Compound & Space group & Theory & Average longitudinal optical (LO) phonon energy [meV] \\
\hline
Li2CuSb & F-43m & r²SCAN & 32 \\
α-ruthenium tetraphosphide & - & r²SCAN & 36 \\
Sm3CuSnS7 & P63 & r²SCAN & 32 \\
YAlCO & P63mc & r²SCAN & 75 \\
LaY2ScSe6 & R3 & r2SCAN+rVV10 and r2SCAN & 29 \\
Sr3TeS2 & P-3m1 & r2SCAN+rVV10 and r2SCAN & 30 \\
CaZn2As2 & P-3m1 & r²SCAN & 30 \\
YAl2N3 & Cmc21 & r²SCAN & 77 \\
BaLa2(Te3O8)(TeO3)2 & C2/c & r²SCAN & 38 \\
Ca3Se2S & P-3m1 & r2SCAN+rVV10 and r2SCAN & 37 \\
SrLaAgSe2S & Cmcm & r2SCAN+rVV10 and r2SCAN & 25 \\
La2SnO5 & Pbam & r²SCAN & 64 \\